Simulation summary

Q: What does r2SCAN+rVV10 with HSE06 band edges give for monolayer SnSe on Ag(100) (remark: this method failed a lab check: a barrier's change between two contacts, against spectra)?
A: The Ec − EF at the interface is 0.580 eV and the EF − Ev at the interface is 0.965 eV.

Task: estimate the DFT-r2SCAN result for LiAc(CO3)2 (C2/c, no. 15).
Answer: elastic modulus c11 136 GPa, elastic modulus c12 80.4 GPa, elastic modulus c13 71.3 GPa, elastic modulus c22 125 GPa, elastic modulus c23 72.4 GPa and elastic modulus c33 137 GPa

Task: estimate the r2SCAN+rVV10 result for NiBi4 (P4/nbm, no. 125).
Answer: bare conduction-electron plasma energy Ep 4.99 eV, unscreened plasma energy (minimum over polarisation directions) 4.93 eV, lowest plasmon frequency 14.79 eV, quasi-static Q_LSPR (−ε1/ε2) at 633 nm 0.32, solar absorptivity of the opaque material 30 % and visible transmittance T_vis at a film thickness of 10 nm 13 %

Q: What does DFT-r2SCAN give for Na2SeF6 (P-31m, no. 162)?
A: The principal EFG component Vzz at the F site is 13.9 ×10²¹ V/m² and the F quadrupolar asymmetry parameter ηQ is 0.14.

Task: estimate the DFT-r2SCAN result for ZnPtO3 (R-3, no. 148) (at a temperature of 600 K).
Answer: frequency below which phonons contribute 50% of κL 61 cm^-1 and frequency below which phonons contribute 90% of κL 165 cm^-1

Task: estimate the DFT-PBEsol result for Ti9Si7 (I-42m, no. 121).
Answer: ρ 4.47 g/cm³, E_compound − E_competing phases 72 meV per atom and electronic density of states at the Fermi level N(EF) 0.46 per eV per atom

Q: What does r2SCAN+rVV10 and HSE06 give for CuCdCl4·4H2O (P-1, no. 2)?
A: The ion-clamped dielectric constant is 2.93, the ionic dielectric constant is 3.29, the refractive index (RI) is 1.71, the optical birefringence is 0.149, the reflectivity below the band gap is 0.069 and the electronic polarizability is 20.6 Å³ per formula unit.

Task: estimate the r2SCAN+rVV10 shifted to the HSE06 gap result for USn2S4 (Pbam).
Answer: refractive index at 589 nm for light polarized along a 2.98, refractive index nb at 589 nm 2.72 and nc(589 nm) 3.25

Task: estimate the r2SCAN+U result for Sr3CoInO6 (R-3c, no. 167) (at a temperature of 600 K).
Answer: frequency below which phonons contribute 50% of κL 63 cm^-1 and frequency below which phonons contribute 90% of κL 178 cm^-1

Q: What does HSE06, as a correction to r2SCAN+rVV10 give for a (001) slab of Sr2Sn (Pnma, no. 62) (remark: about 0.3 eV more on a face of like energy)?
A: The ionization energy of the lowest-energy surface (HSE06) is 2.51 eV and the surface HSE06 electron affinity is 1.98 eV.

Q: What does DFT-r2SCAN give for the 193Ir Mössbauer spectrum of Sr3Mn2IrO9 (P-3m1)?
A: The δ(Ir) relative to metallic Ir is 0.36 mm/s.

Q: What does DFT-r2SCAN give for ordered Hf0.5Zr0.5Co (Fm-3m, no. 225)?
A: The bulk modulus B0 is 142 GPa.

Task: estimate the DFT-HSE06 result for a (110) slab of Pt4NiCu5 (C2/m, no. 12) (10.9 Å slab) (remark: doubtful).
Answer: work function 4.87 eV

Q: What does HSE12s give for HfCoNiIn (F-43m, no. 216)?
A: The theoretical VBM–CBM gap is 0.00 eV.

Q: What does HSE06 + SOC give for conduction electrons in Ca4Ta6O19 (I23, no. 197)?
A: The 900 K Seebeck coefficient when doped to 1e+18 carriers per cubic centimeter is -582 uV/K, the 900 K Seebeck coefficient when doped to 1e+19 carriers per cubic centimeter is -385 uV/K, the 900 K Seebeck coefficient when doped to 1e+20 carriers per cubic centimeter is -196 uV/K and the 900 K Seebeck coefficient when doped to 1e+21 carriers per cubic centimeter is -58 uV/K.

Task: estimate the r2SCAN+rVV10 result for C8H10N2OS (P-1, no. 2).
Answer: average Bader charge of C 0.27 e, average Bader charge of H 0.19 e, average Bader charge of O -1.17 e, average Bader charge of N -1.33 e and average Bader charge of S -0.19 e

Q: What does DFT-HSE06 give for TlFe2SnO6 (P1, no. 1)?
A: The theoretical direct band gap is 0.39 eV.

Task: estimate the DFT-r2SCAN result for HfAl4C4 (P-3m1, no. 164) (at a temperature of 300 K) (remark: metallic, and in good metals electrons carry most of the heat; the lattice part leaves out scattering by electrons, so may be too high).
Answer: Wiedemann–Franz estimate of κe at room temperature 6.7 W/m-K, lattice contribution to the thermal conductivity parallel to a 23 W/m-K, b-direction phonon thermal conductivity kph 23 W/m-K and κL along c 6.0 W/m-K

Task: estimate the DFT-HSE06 result for the F-B pair (F_i–B_Si) in low quartz (SiO2) (remark: B_Si–F_i(0) can rearrange into a lower defect; B_Si–F_i can rearrange into a lower defect).
Answer: acceptor level (0/−) above Ev 3.87 eV and acceptor level (0/−) below Ec 3.91 eV

Q: What does r2SCAN+rVV10 give for C6H2N2S2 (P-1)?
A: The heat of formation is 0.30 eV per atom.

Q: What does DFT-r2SCAN give for the Si-Sc pair (Si_Hf–Sc_Hf) in baddeleyite-type HfO2?
A: The association energy for Sc_Hf (q = -1) + Si_Hf (q = +1) ⇌ (Sc_Hf-Si_Hf) (q = 0) (> 0 is attractive) is 0.57 eV, the association energy for Sc_Hf (q = -1) + Si_Hf (q = 0) ⇌ (Sc_Hf-Si_Hf) (q = -1) (> 0 is attractive) is 0.26 eV and the association energy for Sc_Hf (q = -1) + Si_Hf (q = -1) ⇌ (Sc_Hf-Si_Hf) (q = -2) (> 0 is attractive) is 0.15 eV.

Q: What does DFT-r2SCAN give for Sr2Zn2Sb2O (P63/mmc, no. 194)?
A: The maximum phonon frequency is 560 cm^-1, the phonon band centre is 152 cm^-1, the equivalent Debye temperature for the first phonon frequency moment is 291 K, the widest gap in the phonon density of states is 170 cm^-1, the ZPE is 28.2 meV per atom and the specific heat at constant volume at 298 K is 0.292 J/g·K.

Task: estimate the DFT-r2SCAN result for the (100) surface of CaLa2B10O19 (C2) (ending in B over O, from the bulk band edges).
Answer: E_vac − E_VBM 7.16 eV

Q: What does r2SCAN with HSE06 band edges give for H in an interstitial position (H_i) in Rb2NaAl6F21 (C2, no. 5) (remark: By its imaginary polar vibration the perfect crystal would distort at 0 K, and these numbers are for the undistorted form)?
A: The donor level (+/0) above Ev is 6.85 eV, the donor level (+/0) below Ec is 2.72 eV, the acceptor level (0/−) above Ev is 6.92 eV and the acceptor level (0/−) below Ec is 2.65 eV.